Computed values

Within r²SCAN with the coupling to phonons, Ti2GeN in P63/mmc is found to have a Sommerfeld coefficient γ (r2SCAN, SOC-corrected where applicable) of 6.65 mJ/(mol K²).

SrTh$_{3}$Bi$_{4}$ in Cmmm was studied in Eliashberg theory (on r²SCAN's linear response, with PBEsol's spin-orbit correction), where its Sommerfeld coefficient γ (r2SCAN, SOC-corrected where applicable) equals 13.25 mJ/(mol K²), its T$_{c}$ (anisotropic Eliashberg, r2SCAN, any SOC correction included) equals 0.0 K, its electron-phonon coupling strength equals 0.29, its superconducting critical temperature T$_{c}$ from the isotropic Eliashberg equations equals 0.0 K, its λ⟨ω²⟩ (r2SCAN, with any SOC correction) equals 27 meV² and its Allen-Dynes logarithmic average frequency ω$_{ln}$ (r2SCAN, any SOC correction included) equals 8.4 meV.